Sc₂TeS₂ [Immm, No. 71], interstitial scandium (Scᵢ); r2SCAN+rVV10 with HSE06 band edges (remark: further charges may be stable); number of unpaired spins in charge state +3 0.00; number of unpaired spins in charge state +2 1
BaZnAsF [P4/nmm, No. 129], cobalt replacing zinc (CoZn); r2SCAN with HSE06 band edges; number of unpaired spins in charge state 0 3; number of unpaired spins in charge state -1 2
Y₂O₂(O₂) [C2/m, No. 12], chlorine replacing oxygen (ClO), site 4i at 0.41 0 0.56; r2SCAN with HSE06 band edges; number of unpaired spins in charge state +1 0.00; number of unpaired spins in charge state 0 1; number of unpaired spins in charge state -1 0.00
zinc-blende CdTe [F-43m], As on Te's site; r2SCAN+rVV10 with HSE06 band edges (remark: further charges may be stable); number of unpaired spins in charge state 0 1; number of unpaired spins in charge state -1 0.00
spinel MgSc₂Se₄, interstitial selenium (Seᵢ); r2SCAN with HSE06 band edges; number of unpaired spins in charge state +2 0.00; number of unpaired spins in charge state +1 1; number of unpaired spins in charge state 0 0.00
SrAl2O4 [P21], La on Sr's site, site 2a at 0.2 0 0.03; r2SCAN with HSE06 band edges (remark: further charges may be stable); number of unpaired spins in charge state +1 0.00; number of unpaired spins in charge state 0 1
Na₁₄Cd₂O₉ [P3̄, No. 147], carbon replacing oxygen (CO), site 6g at 0.04 0.69 0.66; r2SCAN with HSE06 band edges (remark: further charges may be stable); number of unpaired spins in charge state +4 0.00; number of unpaired spins in charge state +2 0.00; number of unpaired spins in charge state +1 1; number of unpaired spins in charge state 0 2
spinel ZnGa₂O₄ [Fd3̄m, No. 227], zinc-site vacancy (VZn); r2SCAN with HSE06 band edges; number of unpaired spins in charge state -1 1; number of unpaired spins in charge state -2 0.00
GeS₂ [I4̄2d, No. 122], arsenic replacing germanium (AsGe); r2SCAN with HSE06 band edges; number of unpaired spins in charge state +1 0.00; number of unpaired spins in charge state 0 1; number of unpaired spins in charge state -1 0.00
orthorhombic As₂O₅, interstitial lithium atom (Liᵢ); r2SCAN with HSE06 band edges (remark: further charges may be stable); number of unpaired spins in charge state +1 0.00; number of unpaired spins in charge state 0 1
Mo2SeS3 [P3m1], F on Se's site; r2SCAN+rVV10 with HSE06 band edges (remark: further charges may be stable); number of unpaired spins in charge state +1 0.00; number of unpaired spins in charge state 0 1
Sn(IO3)4 [P-1], Cr on Sn's site; r2SCAN+rVV10 with HSE06 band edges; number of unpaired spins in charge state -4 0.00